GFN1-xTB (tight binding) run on hcp Sn in P63/mmc finished: cell volume = 40.12 Å³, number of atoms in the cell = 2, volume per atom = 20.06 Å³
rVV10 run on urea (CH4N2O) in P-421m finished: volume of the unit cell = 141.8 Å³, number of atoms in the cell = 16
DFT-r2SCAN run on MgNiCu in Imma finished: unit cell volume = 160.6 Å³, number of formula units Z = 4
DFT-r2SCAN run on NbMoN in P4/nmm finished: volume of the unit cell (6 atoms) = 74.52 Å³
DFT-r2SCAN run on CsTh5Rh16Ge10As4 in P4/mmm finished: unit-cell volume (Z = 1) = 667.4 Å³
DFT-HSE06 run on Cu4Pb2SeSTe4 in Cm finished: unit cell volume = 657.4 Å³, number of formula units Z = 2
r²SCAN+rVV10 run on Sr4Bi3F17 in R-3 finished: unit cell volume (hexagonal axes) = 2017 Å³, number of formula units Z = 6
DFT-HSE06 run on NaAg3HfTe4 in P-43m finished: unit cell volume (Z = 1) = 297.5 Å³, volume per atom = 33.06 Å³
DFT-PBEsol run on YCuSi in P4/nmm finished: conventional cell volume = 107.1 Å³, number of atoms in the cell = 6, volume per atom = 17.85 Å³
DFT-PBE run on CsIr2O6 in Fd-3m finished: cell volume = 1068 Å³, number of atoms in the cell = 72
DFT-r2SCAN run on La2BiAlO6 in P4/mmm finished: conventional cell volume = 139.6 Å³, number of formula units Z = 1
r²SCAN+D3(BJ) run on AlB2 in P6/mmm finished: cell volume V = 25.00 Å³, number of formula units Z = 1
DFT-PBEsol run on ordered PtGe0.5Si0.5 in P21/m finished: unit cell volume = 124.5 Å³, number of atoms in the cell = 8, volume per atom = 15.56 Å³
RPBE run on VCrSi2 in P21 finished: unit cell volume = 102.9 Å³, number of formula units Z = 2
SevenNet-0 (machine-learned potential) run on FeCoB2 in Amm2 finished: cell volume V (Z = 2) = 62.87 Å³, volume per atom = 7.859 Å³
r²SCAN+rVV10 run on NiAgZnBi2 in P4/nmm finished: volume of the conventional unit cell = 202.3 Å³, number of atoms in the cell = 10, volume per atom = 20.23 Å³
WC run on TiSnO4 in I41/a finished: unit cell volume = 259.5 Å³, number of atoms in the cell = 24
rev-vdW-DF2 run on NiSe5SF2 in P1 finished: unit cell volume = 188.8 Å³, number of atoms in the cell = 9
AM05 run on cubic ReO3 finished: cell volume (4 atoms) = 53.00 Å³
r²SCAN+rVV10 run on 3R-Nb2CS2 finished: unit cell volume (hexagonal axes) = 239.8 Å³, number of atoms in the cell = 15
DFT-PBEsol run on In3Ti2SnO6 in C2/m finished: unit cell volume (24 atoms) = 349.0 Å³
DFT-r2SCAN run on Al5Si in P4/mmm finished: conventional cell volume = 93.12 Å³, number of formula units Z = 1
DFT-r2SCAN run on Tl7Ca2Cd12Te9F17 in P-4m2 finished: unit cell volume = 1128 Å³, number of formula units Z = 1
PET-MAD-S 1.6 (machine-learned potential) run on HgSn4Se5 in I4/m finished: volume of the conventional unit cell (Z = 2) = 529.8 Å³, volume per atom = 26.49 Å³